Crystal, Symmetry, Theory, g(E_F) [per eV per atom]
Ag2In5, I4/mmm, r2SCAN meta-GGA, 0.38
BaSr6Mg, Amm2, r2SCAN meta-GGA, 0.74
MgZrRhIr, F-43m, r2SCAN meta-GGA, 0.17
Na3U2NpN6, C2/m, r2SCAN meta-GGA, 0.39